Computed values

crystal  symmetry  functional  remark  ratio of bulk to shear moduli (K/G)  longitudinal sound velocity [km s⁻¹]  speed of sound (transverse waves) [km s⁻¹]  mean acoustic wave velocity [km s⁻¹]  θ_Debye [K]  κph,min [W m⁻¹ K⁻¹]
VOF3  P21/c  r2SCAN+rVV10  -  1.16  3.78  2.39  2.63  344  0.92
tetragonal Au2Mg  I4/mmm  r2SCAN  metallic, and in good metals electrons carry most of the heat  4.87  3.23  1.29  1.47  168  0.48
monoclinic SbNS  P2_1/c  r2SCAN+rVV10  -  1.95  2.12  1.17  1.30  124  0.25
triclinic VW3P6O24  P1  r2SCAN+U  -  1.51  5.21  3.09  3.42  425  1.1
orthorhombic In2SrS4  Cccm  r2SCAN+rVV10  -  1.78  4.08  2.31  2.57  259  0.56
orthorhombic In2PtMg  Cmcm  r2SCAN  metallic, and in good metals electrons carry most of the heat  3.92  3.63  1.58  1.79  194  0.50
SrSc4Pd5  P4/mmm  r2SCAN  metallic, and in good metals electrons carry most of the heat  2.63  4.58  2.30  2.58  287  0.71
triclinic Al6YSi18O2N30  P1  r2SCAN  -  1.74  10.7  6.12  6.80  918  2.6
tetragonal CuRh2CaB  P4/mmm  r2SCAN  metallic, and in good metals electrons carry most of the heat  2.45  5.54  2.85  3.19  392  1.1
tetragonal Ga2Au2La  I4/mmm  r2SCAN  metallic, and in good metals electrons carry most of the heat  3.45  3.62  1.66  1.87  201  0.51
Rb4Au2O  I4/mmm  r2SCAN  -  2.31  2.14  1.12  1.26  112  0.22
Ba3BiO6  P21/c  r2SCAN  metallic, and in good metals electrons carry most of the heat  3.03  4.27  2.04  2.30  259  0.67